First-principles data

Sc2RuZn3 in P6_3/mmc, no. 194, spin-orbit: if heavy
functional: anisotropic Eliashberg theory in r²SCAN
superconducting transition temperature from anisotropic Eliashberg theory in r2SCAN, including any correction for spin-orbit coupling: 3.3 K

Sc3SeS2 in P-3m1, spin-orbit: if heavy
functional: anisotropic Eliashberg theory in r²SCAN
superconducting transition temperature from anisotropic Eliashberg theory in r2SCAN, including any correction for spin-orbit coupling: 7.4 K

NiAl8Ge in P4/mmm, no. 123, spin-orbit: if heavy
functional: anisotropic Eliashberg theory in r²SCAN
superconducting transition temperature from anisotropic Eliashberg theory in r2SCAN, including any correction for spin-orbit coupling: 1.4 K

ScTi4C5 in I4/m, spin-orbit: if heavy
functional: anisotropic Eliashberg theory in r²SCAN
superconducting transition temperature from anisotropic Eliashberg theory in r2SCAN, including any correction for spin-orbit coupling: 0.0 K

Ca2InGa in Fm-3m, no. 225, spin-orbit: if heavy
functional: anisotropic Eliashberg theory in r²SCAN
superconducting transition temperature from anisotropic Eliashberg theory in r2SCAN, including any correction for spin-orbit coupling: 2.0 K

Zr2GaN in P6_3/mmc, no. 194
functional: anisotropic Eliashberg theory in r²SCAN
superconducting transition temperature from anisotropic Eliashberg theory in r2SCAN, including any correction for spin-orbit coupling: 1.2 K